Simulation summary

With DFT (r2SCAN), we obtain for UMo2O8 in Pban a modulus of rigidity (G) of 69 GPa and a modulus of elasticity of 179 GPa. Calculations on orthorhombic IrPdZr₂ in Amm2, no. 38 with DFT (r2SCAN) yield a modulus of rigidity (G) of 30.9 GPa, a modulus of elasticity of 87.4 GPa, a Poisson ratio (ν) of 0.41, a mass density of 10.8 g/cc, a bulk modulus −V(∂P/∂V) of 159 GPa and a universal anisotropy factor A_U of 11.